According to r2SCAN+D4, rhombohedral La2SiCl2 (R-3m, No. 166) has a volume of the unit cell (hexagonal axes) of 465.9 Å³ and a number of atoms in the cell of 15. According to DFT-r2SCAN, orthorhombic AuNi5 (Cmmm, No. 65) (remark: doubtful) has a cell volume V (Z = 2) of 141.0 Å³. At the DFT-r2SCAN level, orthorhombic SnPtO4 (Pmn2_1, No. 31) shows a unit cell volume (12 atoms) of 136.9 Å³ and a volume per atom of 11.41 Å³. At the DFT-HSE06 level, hexagonal ScLuLa2O6 (P-6m2, No. 187) shows a unit-cell volume (Z = 1) of 192.9 Å³. According to r2SCAN+D4, rhombohedral ordered Rb0.5Li0.5Cl0.5Br0.5 (R3m, No. 160) has a volume of the unit cell (hexagonal axes, 12 atoms) of 327.3 Å³. At the rMS-RPBEl level, tetragonal RbCsN3I (P42_12, No. 90) shows a unit-cell volume of 404.6 Å³ and a number of atoms in the cell of 12. According to SevenNet-0 (machine-learned potential), rock-salt SrS has a cell volume V of 223.0 Å³ and a number of atoms in the cell of 8. According to DFT-r2SCAN, Zr4TiHfN6 (P3m1) has a unit cell volume of 138.9 Å³ and a number of atoms in the cell of 12. According to r2SCAN+rVV10, hexagonal RuTi2O7 (P6_3/mmc, No. 194) has a unit cell volume of 241.6 Å³, a number of formula units Z of 2 and a volume per atom of 12.08 Å³. According to DFT-r2SCAN, Ni4BiAs3 (Cmcm) has a unit-cell volume (Z = 4) of 493.1 Å³ and a volume per atom of 15.41 Å³. At the DFT-r2SCAN level, orthorhombic Zn2Ge5N8 (Cmc2_1, No. 36) shows a volume of the unit cell of 700.8 Å³ and a number of atoms in the cell of 60. At the PET-OMAD-S (machine-learned potential) level, tetragonal BiIn (P4/nmm, No. 129) shows a unit cell volume (Z = 2) of 116.1 Å³ and a volume per atom of 29.03 Å³.